Simulation summary

Within vdW-DF3-opt2, tetragonal Ag3BiSe4 [I-42m, tetragonal] (remark: doubtful: it includes the strain energy of another functional's geometry) is found to have a ΔE relative to Pc of -19.47 meV/atom.